DFT results

[optB88-vdW] Co2B [I4/mmm] (remark: another spin order may be lower): magnetic moment = 1.20 μB/formula unit
[r²SCAN+U] Ba3V2O7 [I4/mmm]: net magnetisation per formula unit = 0.00 Bohr magnetons
[HSE06] RuCu5Al4 [P3m1] (remark: another spin order may be lower): total spin moment = 1.26 μB/formula unit
[r2SCAN] BePN2 [Aea2]: magnetic moment per formula unit = 0.00 μB
[r2SCAN] LiAg2MnO3 [P42/mnm]: total magnetic moment = 0.00 μB per formula unit
[r2SCAN] Ti3P-type Nb3Si [P4_2/n]: magnetic moment = 0.00 μB per formula unit
[TPSS] MoReS3Se [P3m1]: total spin moment = 0.22 μB/formula unit
[r2SCAN] K2CrTe3O12 [C2/m]: total magnetic moment = 0.00 μB/formula unit
[r²SCAN+rVV10] CeSbTe [Pnma]: net moment = 0.00 μB/formula unit
[PBEsol] Mg2Cu3Be [P6_3/mmc]: magnetic moment per formula unit = 0.00 μB
[r2SCAN] CdReCO6 [P-1]: magnetic moment = 0.00 μB per formula unit
[r2SCAN] Ca2Al5F19 [P-1]: net magnetic moment = 0.00 μB/formula unit
[r2SCAN] BaScCo2O5 [P4/nmm] (remark: another spin order may be lower): magnetic moment = 1.00 μB per formula unit
[r2SCAN] Bi2Tc2O7 [Ima2]: net magnetic moment = 0.00 μB per formula unit
[LAK] FeBC [P6_3mc] (remark: another spin order may be lower): magnetic moment = 3.00 μB per formula unit
[BEEF-vdW] K2VBr6 [Fm-3m] (remark: another spin order may be lower): magnetic moment = 1.00 μB per formula unit
[HSE06] Mg7OsMo16O56 [P1]: total magnetic moment per formula unit = 0.00 μB
[r²SCAN+U] SrLaScO4 [Cmc2_1]: total magnetic moment per formula unit = 0.00 μB
[r2SCAN] MgCo2Ni2B4 [P4_2mc]: total spin moment per formula unit = 0.00 μB
[r2SCAN] CeCuSb2 [P4/nmm] (remark: the magnetic order is undecided): magnetic moment = 0.00 μB per formula unit
[LDA] FeSn [P6/mmm]: net magnetisation per formula unit = 1.40 Bohr magnetons
[r²SCAN+U] VO2Te [C2/m]: total magnetic moment per formula unit = 2.4 μB
[HISS] Fe3Rh4Si [I4/mmm]: net magnetic moment = 0.00 μB/formula unit
[r²SCAN+U] CaThV2O8 [I-4]: magnetic moment = 0.00 μB per formula unit